First-principles data

| Formula | Theory | Remark | Electronic contribution to the film's out-of-plane dielectric constant |
|---|---|---|---|
| HfZrO$_4$(110) (P-1)/Ir(111) (Fm-3m) junction | r²SCAN+rVV10 | this method missed its lab check | 4.84 |